Simulation summary

formula & symmetry & case & functional & remark & result & experiment \\
\hline
Imm2 Cu2SnTe3(101) on Pnma BiCuS2(001) & - & - & r2SCAN+rVV10 & - & closest atomic contact across the interface 2.30 Å; interface dipole potential step ΔV -0.467 eV & - \\
RbIrSe2 & P-3m1 & - & r2SCAN+rVV10 & - & E above hull 0.0 meV/atom; cohesive energy (E_coh) 4.19 eV/atom; ρ_calc 7.53 g/cc; ΔH_f (incl. SOC) -0.734 eV/atom & - \\
TiFeSi2 & Pbam & - & r2SCAN meta-GGA & - & maximum spin moment within an atomic sphere 1.67 Bohr magnetons; energy by which the best altermagnetic configuration is favored over the best non-altermagnetic one -25 meV per magnetic atom & - \\
Se1 Sr3 Te2 & P-3m1, #164 & - & r2SCAN and r2SCAN+rVV10 & - & high-frequency dielectric constant 5.20; lattice contribution to the permittivity ε_latt 5.13; refractive index (RI) 2.28; Δn 0.006; optical reflectivity at photon energies below E_g 0.152; electronic polarizability α_e 29.0 Å³ per formula unit & - \\
Sn1 Te1 & Cmcm, #63 & - & rev-vdW-DF2 & - & heat of formation -0.28 eV/atom & Sn1 Te1 (Fm-3m): formation enthalpy = -60.7 kJ/mol, or -0.315 eV/atom (298 K) \\
Ca2 O6 Pb1 Ta1 & R3, #146 & - & MACE-MPA-0 (machine-learned potential) & - & compression modulus 107 GPa & - \\
C8H10Cl2MnN4O2 & C2/c & - & r2SCAN+rVV10 & - & magnetization M 0.00 μ_B/atom & - \\
Bi1 Li1 S1 Se1 & R3m, #160 & - & r2SCAN meta-GGA & - & effective hole mass parallel to the ab plane 1.3 m_0; c-axis hole effective mass 0.62 m_0 & - \\
Ga6 O14 Sr5 & P21/c, #14 & calculated at 600 K & r2SCAN meta-GGA & - & phonon frequency below which 50% of the heat is carried 46 1/cm; phonon frequency below which 90% of the heat is carried 321 1/cm & - \\
In1 O8 P2 Ta1 & C2/m, #12 & - & r2SCAN meta-GGA & - & E above hull 76 meV/atom; cohesive energy (E_coh) 5.75 eV/atom; ρ_calc 4.26 g/cc; ΔH_f (incl. SOC) -2.422 eV/atom & - \\
Pd1 Sn1 (20-21) & P63/mmc, #194 & - & r2SCAN meta-GGA & - & E_vac − E_F 4.37 eV & - \\
LiMnPO4 & Pnma & - & r2SCAN+U & - & elastic tensor component C44 37.4 GPa; elastic tensor component C55 47.6 GPa; elastic tensor component C66 45.0 GPa & - \\
Ag3 Al4 Si1 Sr2 & P-4m2, #115 & - & r2SCAN meta-GGA & - & imaginary part of the interband dielectric function at 3 eV 13; imaginary part of the interband dielectric function at 5 eV 4.6 & - \\
TlMnTeO6 & P312 & - & r2SCAN meta-GGA & - & ρ_calc 6.86 g/cc; E_hull (compound itself excluded from the hull) 34 meV/atom; cohesive energy (E_coh) 4.04 eV/atom; N(E_F) 0.22 per eV per atom & - \\
Ba2 F2 O2 Zn1 (110) & I4/mmm, #139 & a half-occupied layer of O termination above Ba2ZnF2 & r2SCAN meta-GGA & - & change in distance of the outermost O atoms from the slab midplane on relaxation -0.17 Å & - \\
SrCaMgBi2 & Cmc21 & - & GW (G0W0@r2SCAN) & - & calculated min. direct gap 1.20 eV; QP renormalization factor Z_VBM 0.77; renormalisation factor Z at the conduction-band minimum 0.77; calculated fundamental gap including spin–orbit effects 0.61 eV; calculated min. direct gap (incl. SOC) 0.80 eV & - \\
melt-quenched amorphous Hf0.58La0.21Ti0.21O1.895 & - & - & r2SCAN+rVV10 & a learned potential made the glass & Cahill minimum lattice thermal conductivity at 300 K 0.86 W m-1 K-1; Cahill–Pohl κ_min(T → ∞) 0.95 W m-1 K-1; compressional wave velocity 4.74 km/s; transverse speed of sound 2.36 km/s & - \\
antiperovskite Sc3InC & Pm-3m, #221 & paired In-on-Sc and Sc-on-In antisites, charge: 0 & r2SCAN meta-GGA & - & antisite pair formation energy (nearby sites) 5.68 eV & - \\
CH2N4 & P1, #1 & - & r2SCAN+rVV10 shifted to the HSE06 gap & - & direct absorption onset at α = 1 μm⁻¹ 7.01 eV; calculated absorption onset energy minus bandgap 0.48 eV; direct absorption onset at α = 10 μm⁻¹ 7.11 eV; α_dir(589 nm) 0.00 per μm; theoretical maximum power conversion efficiency of a 0.5 μm thick solar cell from direct absorption 0.0 % & - \\
C18H14O2 & P-1, #2 & - & r2SCAN+rVV10 shifted to the HSE06 gap & - & refractive index at 589 nm for light polarized at 49° to a 1.67; 589 nm refractive index along an indicatrix axis inclined at 32° to b 2.08; refractive index at 39° from [001] at a wavelength of 589 nm 2.29 & - \\
LiMoO2(PO4) & Pbcn & - & r2SCAN shifted to the HSE06 gap & - & direct absorption onset at α = 1 μm⁻¹ 4.32 eV; calculated absorption onset energy minus bandgap 0.28 eV; direct absorption onset at α = 10 μm⁻¹ 4.88 eV; α_dir(589 nm) 0.00 per μm; theoretical maximum power conversion efficiency of a 0.5 μm thick solar cell from direct absorption 0.0 % & - \\
Ca1 F6 Sn2 (010) & P-1, #2 & F termination above SnF & r2SCAN+rVV10 & - & change in distance of the outermost F atoms from the slab midplane on relaxation -0.01 Å & - \\
F11 Ga1 Nb2 & Ibam, #72 & - & r2SCAN meta-GGA & - & principal EFG component V_zz at the Ga site 0.85 ×10²¹ V/m²; Ga quadrupolar asymmetry parameter η_Q 0.44; Ga quadrupolar coupling magnitude 3.53 MHz; highest nuclear quadrupole resonance frequency of gallium 1.82 MHz; principal EFG component V_zz at the Nb site 17.4 ×10²¹ V/m²; Nb quadrupolar asymmetry parameter η_Q 0.74 & - \\
Hf1 O3 Pu1 & Pnma, #62 & - & r2SCAN meta-GGA & - & calculated min. direct gap 0.39 eV; calculated fundamental gap including spin–orbit effects 0.21 eV & - \\
Ag2 B1 In1 S4 & I-4, #82 & +3% equibiaxial strain in (001) & r2SCAN+D3(BJ) & - & lowest optical phonon frequency at Γ (imaginary shown as negative) 23.22 1/cm; mean electronic dielectric constant ε_∞ 6.797; direction-averaged n(0) 2.607 & - \\
In1 Sn1 Ti6 & Amm2, #38 & - & r2SCAN meta-GGA & - & logarithmic volume derivative of the magnetic moment 2.51; bulk modulus −V(∂P/∂V) 110 GPa & - \\
Cl13 Mo6 Na1 & P-1, #2 & - & r2SCAN with spin–orbit coupling & - & VB spin splitting 0.00 meV; VB spin-splitting coefficient α 0.00 eV Å; SOC-induced conduction-band spin splitting 0.00 meV; conduction-band spin-splitting coefficient α 0.00 eV Å & - \\
Ga3AlAs2Sb2 & C2 & neutral As vacancy (next to 2 Al and 2 Ga), 48-atom cell, from the pure elements & HSE06 hybrid DFT & doubtful & energy of formation 3.91 eV & - \\
Al4 As4 Cd1 S1 & R3m, #160 & +1% equibiaxial strain in (10-10) & r2SCAN meta-GGA & - & strain energy 2.073 meV/atom; average in-plane normal stress (+ tensile, − compressive) 1.413 GPa & - \\
Ag1 Cu2 Sn2 & P-6m2, #187 & - & MS2 & - & DOS near E_F (about ±0.2 eV) 0.369 states/eV per atom & - \\
Dy2 O3 & Ia-3, #206 & In atom occupying a Dy lattice site, Wyckoff position 8a at (0, 0, 0), chemical potentials most favourable to the defect & r2SCAN with HSE06 band edges & - & formation energy in the 0 charge state with the Fermi level at the valence band maximum 0.30 eV; formation energy in the -1 charge state with the Fermi level at the valence band maximum 5.39 eV; formation energy in the -2 charge state with the Fermi level at the valence band maximum 9.78 eV & - \\
CaCeH5 & I41md & - & r2SCAN meta-GGA & - & principal EFG component V_zz at the Ca site 0.34 ×10²¹ V/m²; Ca quadrupolar asymmetry parameter η_Q 0.87; Ca quadrupolar coupling magnitude 0.333 MHz; highest nuclear quadrupole resonance frequency of calcium 0.065 MHz & - \\